compound & space group & method & remark & result \\
\hline
orthorhombic TiSnO$_4$ & Cmmm, orthorhombic & r2SCAN & - & density 5.67 g/cc; ΔE vs. competing phases 25 meV/atom; energy of cohesion 5.79 eV atom⁻¹ \\
HfN on Ga2AsP(001) & - & r²SCAN with HSE06 band edges & this method failed a lab check: a barrier's change between two contacts on one III–V crystal; this method failed a lab check: a barrier's change between two nitrides or other such compounds on Si or Ge & electron Schottky barrier 1.16 eV; hole Schottky barrier 0.649 eV \\